Calculated properties

We ran AM05 on Fr2LuAgBr6 (Fm-3m) and found that its mean electronic relative permittivity is 3.721, its long-wavelength refractive index (mean over directions) is 1.929 and its birefringence (extraordinary less ordinary index) is 0.000.
We ran r2SCAN+rVV10 on a-Ge6Te77S17 (remark: a learned potential made the glass; the alloy has partly unmixed) and found that its harmonic heat capacity (100 K) is 0.180 J/(g K), its harmonic heat capacity (150 K) is 0.202 J/(g K), its harmonic heat capacity (200 K) is 0.212 J/(g K), its harmonic heat capacity (250 K) is 0.218 J/(g K), its harmonic heat capacity (300 K) is 0.222 J/(g K) and its harmonic heat capacity (400 K) is 0.225 J/(g K).
When MgIn3 (Pm-3m) is calculated with r2SCAN, the volume is 24.3 Å³ per atom.
When Fe2Co5Ir (I4/mmm) is calculated with r2SCAN (remark: metallic, and in good metals electrons carry most of the heat), the bulk over shear modulus is 2.12, the longitudinal sound speed is 5.76 km/s, the transverse sound speed is 3.10 km/s, the mean sound speed is 3.46 km/s, the Debye temperature is 454 K and the minimum lattice thermal conductivity is 1.3 W/(m K).